Calculated properties

Formula & Symmetry & System & Functional & Remark & Unpaired electrons (charge +1) & Unpaired electrons (charge 0) \\
\hline
Li$_2$SrGeS$_4$ & I$\bar{4}$2m, no. 121 & lithium-site magnesium & r2SCAN with HSE06 band edges & further charges may be stable & 0.00 & 1 \\